DFT results

| Formula | Symmetry | Method | Result |
|---|---|---|---|
| WSb2O6 | Aea2 | r²SCAN | average net Bader charge per W atom 3.14 e; average net Bader charge per Sb atom 2.02 e; average net Bader charge per O atom -1.20 e |
| Ti2PdSi2 | P4/mbm | r²SCAN | average net Bader charge per Ti atom 1.37 e; average net Bader charge per Pd atom -1.19 e; average net Bader charge per Si atom -0.77 e |
| TlCoNbS3 | P21/m | r²SCAN | average net Bader charge per Tl atom 0.65 e; average net Bader charge per Co atom 0.48 e; average net Bader charge per Nb atom 1.79 e; average net Bader charge per S atom -0.97 e |
| UCu5Sn | P63/mmc | r²SCAN | average net Bader charge per U atom 1.46 e; average net Bader charge per Cu atom -0.26 e; average net Bader charge per Sn atom -0.17 e |
| Cs2Ga3(As3O10)(AsO4)2 | C2/c | r²SCAN | average net Bader charge per Cs atom 0.92 e; average net Bader charge per Ga atom 2.09 e; average net Bader charge per As atom 2.85 e; average net Bader charge per O atom -1.24 e |
| rubidium copper palladium fluoride RbCuPdF5 | Pnma | r2SCAN+U | average net Bader charge per Rb atom 0.92 e; average net Bader charge per Cu atom 1.45 e; average net Bader charge per Pd atom 1.11 e; average net Bader charge per F atom -0.70 e |
| TmFeO3 | P63cm | r2SCAN+U | average net Bader charge per Tm atom 2.21 e; average net Bader charge per Fe atom 1.87 e; average net Bader charge per O atom -1.36 e |
| Rh2IrIn4 | R-3m | r²SCAN | average net Bader charge per Rh atom -0.81 e; average net Bader charge per Ir atom -0.93 e; average net Bader charge per In atom 0.64 e |
| Fe-Co-Pt compound Fe2CoPt5 | Pbam | r²SCAN | average net Bader charge per Fe atom 0.96 e; average net Bader charge per Co atom 0.50 e; average net Bader charge per Pt atom -0.48 e |
| CuBSe2 | Pna21 | r²SCAN | average net Bader charge per Cu atom 0.41 e; average net Bader charge per B atom 0.78 e; average net Bader charge per Se atom -0.59 e |
| CsCdGaF6 | Imma | r²SCAN | average net Bader charge per Cs atom 0.95 e; average net Bader charge per Cd atom 1.52 e; average net Bader charge per Ga atom 2.21 e; average net Bader charge per F atom -0.78 e |
| RbNaPu2I8 | P2/m | r2SCAN+U | average net Bader charge per Rb atom 0.83 e; average net Bader charge per Na atom 0.88 e; average net Bader charge per Pu atom 1.82 e; average net Bader charge per I atom -0.67 e |
| Mn-Pt-Zn compound MnPt9Zn2 | P4/mmm | r²SCAN | average net Bader charge per Mn atom 1.13 e; average net Bader charge per Pt atom -0.31 e; average net Bader charge per Zn atom 0.81 e |
| Sc2ZrGaC | P4/mmm | r²SCAN | average net Bader charge per Sc atom 1.52 e; average net Bader charge per Zr atom 1.41 e; average net Bader charge per Ga atom -2.08 e; average net Bader charge per C atom -2.38 e |
| lanthanum silver gold germanide La2AgAuGe2 | P-6m2 | r²SCAN | average net Bader charge per La atom 1.63 e; average net Bader charge per Ag atom -0.57 e; average net Bader charge per Au atom -1.03 e; average net Bader charge per Ge atom -0.83 e |
| Mg12In3Bi | P4/mmm | r²SCAN | average net Bader charge per Mg atom 1.10 e; average net Bader charge per In atom -3.52 e; average net Bader charge per Bi atom -2.65 e |
| C15H12Br2N2 | P-1 | r2SCAN+rVV10 | average net Bader charge per C atom 0.11 e; average net Bader charge per H atom 0.06 e; average net Bader charge per N atom -1.11 e; average net Bader charge per Br atom -0.10 e |
| rubidium protactinium bromide RbPaBr5 | C2/c | r2SCAN+rVV10 | average net Bader charge per Rb atom 0.87 e; average net Bader charge per Pa atom 2.31 e; average net Bader charge per Br atom -0.64 e |
| calcium gold silicide Ca3Au2Si3 | Cmcm | r²SCAN | average net Bader charge per Ca atom 1.42 e; average net Bader charge per Au atom -1.36 e; average net Bader charge per Si atom -0.52 e |
| strontium calcium copper silicide SrCaCuSi3 | Fmmm | r²SCAN | average net Bader charge per Sr atom 1.37 e; average net Bader charge per Ca atom 1.41 e; average net Bader charge per Cu atom -0.54 e; average net Bader charge per Si atom -0.75 e |
| C11H15N3O3 | P21 | r2SCAN+rVV10 | average net Bader charge per C atom 0.33 e; average net Bader charge per H atom 0.07 e; average net Bader charge per O atom -0.77 e; average net Bader charge per N atom -0.76 e |
| strontium cobalt ruthenium oxide Sr6Co2RuO12 | C2/m | r2SCAN+U | average net Bader charge per Sr atom 1.60 e; average net Bader charge per Co atom 1.60 e; average net Bader charge per Ru atom 2.07 e; average net Bader charge per O atom -1.24 e |
| Cu-Ga compound Cu11Ga9 | P2/m | r²SCAN | average net Bader charge per Cu atom -0.19 e; average net Bader charge per Ga atom 0.23 e |
| Y-Fe-Ni compound Y3Fe2Ni4 | C2/m | r²SCAN | average net Bader charge per Y atom 1.58 e; average net Bader charge per Fe atom -0.25 e; average net Bader charge per Ni atom -1.06 e |